Task: estimate the r2SCAN+rVV10 result for AlInAs₂(001) [P4̄m2] [zincblende (100)]/MgGeP₂(001) [I4̄2d] (remark: not checked against measurements).
Answer: valence band discontinuity ΔEv (positive if higher in AlInAs₂) 0.44 eV and conduction band discontinuity ΔEc (positive if higher in AlInAs₂) -0.11 eV

Task: estimate the r2SCAN+rVV10 with HSE06 band edges result for ZrS₂(0001) [P3̄m1]/SnO₂(110) [P4₂/mnm], fit 2.
Answer: valence band discontinuity ΔEv (positive if higher in ZrS₂) 1.87 eV and conduction band discontinuity ΔEc (positive if higher in ZrS₂) 0.685 eV

Q: What does r2SCAN+rVV10 with HSE06 band edges give for WS₂(0001) [P6₃/mmc]/Na₃Sb(0001) [P6₃/mmc]?
A: The valence band discontinuity ΔEv (positive if higher in WS₂) is -0.925 eV and the conduction band discontinuity ΔEc (positive if higher in WS₂) is -0.309 eV.

Task: estimate the r2SCAN+rVV10 with HSE06 band edges result for CdZnTe₂(100) [P4̄m2] [zincblende (110)]/La₂Hf₂O₇(110) [Fd3̄m].
Answer: valence band discontinuity ΔEv (positive if higher in CdZnTe₂) 2.34 eV and conduction band discontinuity ΔEc (positive if higher in CdZnTe₂) -2.04 eV

Q: What does r2SCAN+rVV10 with HSE06 band edges give for ThS₂(001) [Pnma]/Bi₂Se₃(0001) [R3̄m]?
A: The valence band discontinuity ΔEv (positive if higher in ThS₂) is 0.70 eV.

Q: What does r2SCAN+rVV10 with HSE06 band edges give for BaMoO₄(001) [I4₁/a]/BaTiO₃(100) [P4mm]?
A: The valence band discontinuity ΔEv (positive if higher in BaMoO₄) is -1.52 eV and the conduction band discontinuity ΔEc (positive if higher in BaMoO₄) is 0.721 eV.

Task: estimate the r2SCAN+rVV10 with HSE06 band edges result for BP(110) [F4̄3m]/GdScO₃(100) [Pnma] (remark: 4f levels left out).
Answer: valence band discontinuity ΔEv (positive if higher in BP) 3.09 eV and conduction band discontinuity ΔEc (positive if higher in BP) -1.24 eV

Task: estimate the r2SCAN+rVV10 with HSE06 band edges result for TiO₂(110) [P4₂/mnm]/BaZnF₄(010) [Cmc2₁].
Answer: valence band discontinuity ΔEv (positive if higher in TiO₂) 1.68 eV and conduction band discontinuity ΔEc (positive if higher in TiO₂) -2.11 eV

Q: What does r2SCAN+rVV10 with HSE06 band edges give for ZnS(100) [F4̄3m]/BaTiO₃(010) [Amm2]?
A: The valence band discontinuity ΔEv (positive if higher in ZnS) is 1.62 eV and the conduction band discontinuity ΔEc (positive if higher in ZnS) is 1.51 eV.

Task: estimate the r2SCAN+rVV10 with HSE06 band edges result for Ca₃BiN(100) [Pm3̄m]/MgO(100) [Fm3̄m].
Answer: valence band discontinuity ΔEv (positive if higher in Ca₃BiN) 4.79 eV and conduction band discontinuity ΔEc (positive if higher in Ca₃BiN) -1.19 eV

Q: What does r2SCAN+rVV10 with HSE06 band edges give for Ge₂As₂Te₅(0001) [P3̄m1]/HfO₂(111) [Fm3̄m]?
A: The valence band discontinuity ΔEv (positive if higher in Ge₂As₂Te₅) is 3.06 eV and the conduction band discontinuity ΔEc (positive if higher in Ge₂As₂Te₅) is -1.92 eV.

Task: estimate the r2SCAN+rVV10 with HSE06 band edges result for Ama2 Sr2GeSe4(100) on C2/m As2Te3(001), fit 2.
Answer: valence band discontinuity ΔEv (positive if higher in Sr₂GeSe₄) -1.08 eV and conduction band discontinuity ΔEc (positive if higher in Sr₂GeSe₄) 0.884 eV

Q: What does r2SCAN+rVV10 with HSE06 band edges give for ZnTiO₃(101̄4) [R3̄]/CdS(110) [F4̄3m]?
A: The valence band discontinuity ΔEv (positive if higher in ZnTiO₃) is -1.48 eV and the conduction band discontinuity ΔEc (positive if higher in ZnTiO₃) is 1.17 eV.

Q: What does r2SCAN+rVV10 with HSE06 band edges give for Y₂O₃(110) [Ia3̄]/CsPbBr₃(110) [Pm3̄m]?
A: The valence band discontinuity ΔEv (positive if higher in Y₂O₃) is -2.51 eV.

Task: estimate the r2SCAN+rVV10 with HSE06 band edges result for ZnGeO₃(0001) [R3̄]/GeSb₂Te₄(0001) [R3̄m].
Answer: valence band discontinuity ΔEv (positive if higher in ZnGeO₃) -2.25 eV and conduction band discontinuity ΔEc (positive if higher in ZnGeO₃) 1.99 eV